Computed values

Ag2AsS3 (Imm2) by DFT (r2SCAN) -> C11 117 GPa, C12 35.7 GPa, C13 54.7 GPa, C22 65.4 GPa, C23 40.5 GPa, C33 50.6 GPa
Ti3ZnAl (Cmcm) by DFT (r2SCAN) -> C11 150 GPa, C12 83.3 GPa, C13 106 GPa, C22 164 GPa, C23 83.2 GPa, C33 151 GPa
spinel ZnCr2Se4 by DFT (r2SCAN) -> C11 117 GPa, C12 59.4 GPa, C44 45.2 GPa
MoNCl3 (P-1, No. 2) by r2SCAN+rVV10 -> C45 1.8 GPa, C46 0.1 GPa, C56 2.2 GPa